First-principles data

crystal  space group  functional  remark  result
L10 NiPt  P4/mmm  PBEsol  -  unit cell volume (Z = 1) 25.65 Å³; volume per atom 12.82 Å³
yttrium manganese antimonide Y₆MnSb₂  P6̄2m  r²SCAN+rVV10  -  unit cell volume (9 atoms) 251.3 Å³
ordered CuAlSe₀.₅S₀.₅Te  C2  HSE06  -  volume of the conventional unit cell 381.1 Å³; number of atoms in the cell 16
Ge2S4F  P2  r²SCAN+rVV10  -  unit cell volume 937.4 Å³; number of atoms in the cell 42; volume per atom 22.32 Å³
Hg<sub>3</sub>Cs<sub>2</sub>I<sub>8</sub>  Cm, No. 8  PBE  it relaxed far from the starting structure  cell volume (Z = 2) 1366 Å³; volume per atom 52.54 Å³
PbSb2O6-type strontium metaantimonate  P-31m, No. 162  LDA  -  unit cell volume 129.7 Å³; number of atoms in the cell 9
AlAgSiS<sub>4</sub>  I-4, No. 82  PBE  -  unit-cell volume (14 atoms) 307.4 Å³
Sn<sub>2</sub>GeSiO<sub>8</sub>  C2/m, No. 12  r2SCAN  -  conventional cell volume 246.0 Å³; number of formula units Z 2
SnAuSb  P3m1, No. 156  vdW-DF-cx  -  conventional cell volume 74.86 Å³; number of atoms in the cell 3; volume per atom 24.95 Å³
CdGaAsSe  R3m  r2SCAN  -  cell volume (hexagonal axes, 12 atoms) 306.0 Å³
AgCsPo  P4/nmm, No. 129  PBEsol  -  volume of the unit cell 218.3 Å³; number of atoms in the cell 6
Ba3(PO4)2  R-3m  r²SCAN+rVV10  -  unit cell volume (hexagonal axes) 565.1 Å³; number of atoms in the cell 39